Computed values

Calculations on CoNi₂PdN in P4/mmm, tetragonal with r²SCAN yield a wavelength of the reflectance dip of 410 nm and a R at the reflectance dip of 38 %.
With r2SCAN+rVV10, we obtain for amorphous Hf₂₀La₇.₃Ti₇.₃O₆₅.₅ (remark: a learned potential made the glass) a volumetric mass density of 7.62 g cm⁻³.
Calculations on Mg2ZnF6 in Cmmm (temperature: 300) with Boltzmann equation in r2SCAN yield an isotropic average of the lattice thermal conductivity at 300 K at the r2SCAN level of 9.4 W/(m·K), a minimum principal component of κ_ph(300 K) from the BTE at the r²SCAN level of 6.09 W/(m·K), a ratio of largest to smallest principal lattice thermal conductivity at 300 K from the phonon Boltzmann equation at the r²SCAN level of 2.22, a r2SCAN BTE mode-averaged phonon linewidth normalized by frequency at 300 K of 1.90 % and a wave-like tunneling fraction of the lattice thermal conductivity at 300 K from the Boltzmann transport equation with r2SCAN of 8.00 %.
Calculations on ZrTeO₅ in C2/c, monoclinic (at T = 600 K) with r²SCAN yield a third- to second-order force ratio F_3/F_2 in percent at classical thermal displacements of 18, a 100 × τ_4ph⁻¹/τ_total⁻¹ for heat-carrying modes of 9 and a wave-like tunneling share of κ_L in percent of 13.
Calculations on BaMg₂Pb₂ in P4/nmm, tetragonal with r2SCAN with spin–orbit coupling (remark: The undoped crystal's own electrons and holes change the coefficient by 10 μV/K or more up to 10²¹ per cm³ at 300 K, up to 10²¹ at 600 K and up to 10²¹ at 900 K, and the second set's often at heavier doping and lower temperature too. Those values, of which some even have their sign reversed, hang on the overlap, and on giving electrons and holes the same relaxation time. r2SCAN can close a real gap. HSE06 gives these bands no gap) yield a Seebeck coefficient along a at zero doping and T = 600 K of -38 μV/K, a Seebeck coefficient along a at zero doping and T = 900 K of -45 μV/K, a S_c (undoped, 300 K) of 50 μV/K, a S_c (undoped, 600 K) of 75 μV/K and a S_c (undoped, 900 K) of 92 μV/K.
Calculations on InAlTe3 in P21/m (+2.4% shear strain between [010] and [001]) with r2SCAN+D3(BJ) yield a lowest zone-centre optic mode frequency (negative when imaginary) of 20.27 cm⁻¹.
Calculations on CaCrF₅ in C2/c, monoclinic with PBEsol+U yield a highest spin magnetic moment among all atomic sites of 2.801 μB.
With r²SCAN, we obtain for a substitutionally disordered alloy of Mn₃Ag₀.₇₅Cu₀.₂₅N in Pm-3m, cubic an average manganese–silver nearest-neighbour (NN) separation of 2.84 Å and an average manganese–copper nearest-neighbour (NN) separation of 2.80 Å.
Calculations on potassium electro-sodalite (K₄Al₃Si₃O₁₂) (at T = 300 K) with r²SCAN yield a 50% quantile of the κ_L-weighted phonon frequency distribution of 59 cm⁻¹ and a 90% quantile of the κ_L-weighted phonon frequency distribution of 411 cm⁻¹.
With r²SCAN, we obtain for Sc₄Rh₂Pt₃ in C2/m, monoclinic a n(Sc 3d) per atom summed over filled states of 1.8, a centroid of the occupied Sc 3d PDOS (E_F = 0) of -2.68 eV, a n(Rh 4d) per atom summed over filled states of 8.5, a centroid of the occupied Rh 4d PDOS (E_F = 0) of -2.41 eV, a n(Pt 5d) per atom summed over filled states of 9.0 and a centroid of the occupied Pt 5d PDOS (E_F = 0) of -3.49 eV.
Calculations on Hf₆AuAl₂ in P-62m, hexagonal with r²SCAN yield a main component V_zz of the EFG tensor at Al of 3.40 ×10²¹ V/m², a η of the EFG at Al of 0.00, a magnitude of C_Q(Al) of 12.1 MHz and a highest-frequency Al NQR line of 3.62 MHz.
With r²SCAN, we obtain for Cs₂NaCdF₆ in Fm-3m, cubic a plasma frequency of 0.70 eV, a root-mean-square Fermi velocity of 0.66 ×10⁵ m/s, a figure of merit ρ_0λ of 78.6 ×10⁻¹⁶ Ω m² and a transport spin polarization of -100 %.